Calculated properties

Formula, Space group, Theory, Result
Pt, Fm-3m, GFN1-xTB (tight binding), unit-cell volume 69.23 Å³; number of atoms in the cell 4; volume per atom 17.31 Å³
Ta₄CN, "C2/m, no. 12", HSE06, cell volume V 162.0 Å³; number of formula units Z 2
In₂Al₃AsP₄, "R3m, no. 160", r²SCAN, volume of the conventional unit cell (hexagonal axes) 689.7 Å³; number of formula units Z 3
Cu₂AlBS₄, "Pmn2₁, no. 31", r2SCAN+rVV10, conventional cell volume 255.8 Å³; number of formula units Z 2